When Ba3ZnON2 [P4/mmm] is calculated with r²SCAN, the percent change of axes for 1 percent of volume (a) is 0.41 and the percent change of axes for 1 percent of volume (c) is 0.19.

When beta-V3S is calculated with r²SCAN, the percent change of axes for 1 percent of volume (a) is 0.35 and the percent change of axes for 1 percent of volume (c) is 0.29.